DFT results

Crystal; Space group; Case; Theory; Remark; ΔE_sub [eV]
Pt7In3; P-1; nickel substituting for platinum (Ni(Pt)) (site 1 of 4), 1 in 21; optPBE-vdW; doubtful: it includes the strain energy of another functional's geometry; 0.34
La6GeTe3S2; C2/m; phosphorus substituting for tellurium (P(Te)) (site 2 of 2), 1 in 9; r²SCAN; -; 0.25
CrVO4-type AlPO4; -; germanium substituting for phosphorus (Ge(P)), 1 in 8; vdW-DF2; doubtful: it includes the strain energy of another functional's geometry; 4.62
TaNbMoAl9; Fmm2; germanium substituting for aluminum (Ge(Al)) (next to 8 Al, 2 Nb and 2 Ta), 1 in 27; HSE06; -; 1.07